DFT results

| Compound | Symmetry | Case | Method | Remark | Largest ratio of power factor to scattering time at room temperature [×10¹⁰ W/(m K² s)] | Largest ratio of power factor to scattering time at 600 K [×10¹⁰ W/(m K² s)] | Largest ratio of power factor to scattering time at 900 K [×10¹⁰ W/(m K² s)] |
|---|---|---|---|---|---|---|---|
| Sc2GeO5 | C2/c | conduction electrons | HSE06 with spin–orbit coupling | - | 4.1 | 9.5 | 13 |
| Ge2TeSe | Pm | conduction electrons | HSE06 with spin–orbit coupling | - | 5.9 | 27 | 64 |
| rubidium hexafluorotitanate | P63mc | p-type conduction | r²SCAN with spin–orbit coupling | The holes are so heavy that they may hop rather than move in bands, which the calculation assumes | 6.1 | 5.9 | 5.3 |
| LuMoO4Cl | P-1 | conduction electrons | r²SCAN with spin–orbit coupling | - | 5.4 | 12 | 16 |
| ZnC4N2H4I2 | P21/m | conduction electrons | HSE06 with spin–orbit coupling | - | 8.8 | 12 | 12 |
| ScInO3 | R-3 | conduction electrons | r²SCAN with spin–orbit coupling | - | 2.8 | 7.4 | 13 |
| BaAlTaO5 | C2/c | holes | HSE06 with spin–orbit coupling | - | 22 | 33 | 36 |
| cubic antiperovskite rubidium auride oxide | - | conduction electrons | r²SCAN with spin–orbit coupling | The undoped crystal's own electrons and holes change the coefficient by 10 μV/K or more up to 10¹⁸ per cm³ at 300 K, up to 10²⁰ at 600 K and up to 10²⁰ at 900 K, and the second set's often at heavier doping and lower temperature too. Those values hang on the gap, and on giving electrons and holes the same relaxation time. r2SCAN usually makes a gap too narrow. HSE06 gives these bands a gap of 0.94 eV | 7.8 | 22 | 39 |
| Ba3Sc2S6 | I4/mmm | conduction electrons | HSE06 with spin–orbit coupling | - | 4.9 | 9.6 | 14 |
| HfNi3 | R-3m | electrons | r²SCAN with spin–orbit coupling | The undoped crystal's own electrons and holes change the coefficient by 10 μV/K or more up to 10²¹ per cm³ at 300 K, up to 10²¹ at 600 K and up to 10²¹ at 900 K, and the second set's often at heavier doping and lower temperature too. Those values hang on the overlap, and on giving electrons and holes the same relaxation time. HSE06 gives these bands no gap | 3.0 | 3.7 | 1.7 |
| ZnAl4As4Se | R3m | conduction electrons | r²SCAN with spin–orbit coupling | - | 9.0 | 22 | 37 |
| CaAuAs | P63/mmc | conduction electrons | r²SCAN with spin–orbit coupling | The undoped crystal's own electrons and holes change the coefficient by 10 μV/K or more up to 10²⁰ per cm³ at 300 K, up to 10²⁰ at 600 K and up to 10²⁰ at 900 K, and the second set's often at heavier doping and lower temperature too. Those values, of which some even have their sign reversed, hang on the overlap, and on giving electrons and holes the same relaxation time. r2SCAN can close a real gap | 5.9 | 19 | 38 |